Simulation summary

AuCuS (space group Cmcm) was studied in HSE06 hybrid DFT, where its theoretical band gap Eg equals 1.6 eV.
HfNbS4 (space group P-6m2) was studied in rVV10, where its electronic DOS in a window of about ±0.2 eV centered on the Fermi energy equals 0.585 states/eV per atom, its Voigt–Reuss–Hill shear modulus equals 20.33 GPa, its modulus of elasticity (Hill average) equals 53.37 GPa, its elastic stiffness coefficient c11 equals 153.3 GPa, its elastic stiffness coefficient c12 equals 58.10 GPa and its elastic stiffness coefficient c13 equals 12.53 GPa.
Within MACE-MPA-0 (machine-learned potential), AlTa2Ti3W6 (space group Imm2) is found to have a Voigt–Reuss–Hill shear modulus of 80.94 GPa, a modulus of elasticity (Hill average) of 215.0 GPa, a highest zone-center phonon frequency of the computed cell of 298.5 cm⁻¹, a mixing energy relative to TaW2Ti and AlW2Ti in the Imm2 structure of 13.74 meV/atom, a polycrystalline Poisson's ratio ν (Hill average) of 0.328 and a longitudinal sound velocity vl (polycrystalline) of 4.781 km s⁻¹.
Within r2SCAN meta-GGA, INpO5 (space group Pna2_1) is found to have a Pugh's ductility index (B/G) of 1.40, a P-wave velocity VP of 3.18 km s⁻¹, a transverse elastic wave velocity vt of 1.92 km s⁻¹, an average speed of sound of 2.12 km s⁻¹, a Debye temperature θD of 247 K and a κ_min of 0.60 W/mK.
Ag2CaSr (space group Pmma) was studied in r2SCAN meta-GGA, where its EFG Vzz (Sr) equals 0.28 ×10²¹ V/m², its asymmetry parameter η of the Sr EFG tensor equals 0.36, its Sr NQCC (absolute value) equals 2.07 MHz, its highest pure quadrupole resonance frequency of strontium equals 0.342 MHz, its EFG Vzz (Ca) equals 0.77 ×10²¹ V/m² and its asymmetry parameter η of the Ca EFG tensor equals 0.56.
Within rVV10, CuC4N2H4Cl2 (space group C2/m) (under 1.5 GPa) (remark: without LO-TO splitting) is found to have an ω_max(Γ) of 3152 cm⁻¹.
Within r2SCAN meta-GGA, CoGeNiTi (space group I-4m2) is found to have a 3d-projected local density of states at the Fermi level per eV per titanium atom of 0.48, a 3d-projected local density of states at the Fermi level per eV per cobalt atom of 0.38, a 3d-projected local density of states at the Fermi level per eV per nickel atom of 0.36, a 4s-projected local density of states at the Fermi level per eV per germanium atom of 0.009 and a 4p-projected local density of states at the Fermi level per eV per germanium atom of 0.13.
Within r²SCANh, honeycomb lithium iridate is found to have an elastic stiffness coefficient c33 of 199 GPa, an elastic stiffness coefficient c44 of 55.4 GPa and an elastic stiffness coefficient c66 of 103 GPa.